Crystal	Symmetry	Case	Method	Tensile surface stress averaged over directions [N/m]
γ-Nb5Si3(0001) surface	-	terminated by half a plane of Nb, with Nb3Si3 beneath	r²SCAN	1.9
Eu2AuGe3(111) surface	Fmmm, orthorhombic	AuGe-terminated, with 2 Eu beneath	r²SCAN	0.4
Chevrel-phase YMo6S8	R-3	(10-11) surface, ending in half a plane of Y over S	r²SCAN	-2.2
Bi2Ge2O7	C2/m	(001) surface, ending in half a plane of Bi over 3 O	r²SCAN	0.3
Ba3Ti2O7(110) surface	Fmm2, orthorhombic	terminated by half a plane of O, with BaO, half a plane of O and Ti beneath	r²SCAN	-0.5
Ge2AsTe4(001) surface	C2/m, monoclinic	Te-terminated, with Ge beneath	r2SCAN+rVV10	0.9
ScNiGa2	Cmcm	(001) surface, ending in Ga over ScNi	r²SCAN	1.9
Mg2Rh(101) surface	I4/mmm, tetragonal	terminated by half a plane of Rh, with Mg beneath	r²SCAN	0.8
LaRu2Al2B	P4/mmm	(101) surface, ending in half a plane of RuB over Al	r²SCAN	0.7
In3SbS6(001) surface	P2_1/m, monoclinic	S-terminated, with In, S and In beneath	r2SCAN+rVV10	0.3
alpha-MnMoO4(010) surface	-	terminated by 2 O (out of 6 O), with Mn, half a plane of Mo, 4 O (out of 6 O) and Mn2Mo2O4 beneath	r2SCAN+U	0.6
Y3Mg5(110) surface	Cmmm, orthorhombic	terminated by half a plane of Mg, with YMg beneath	r²SCAN	0.4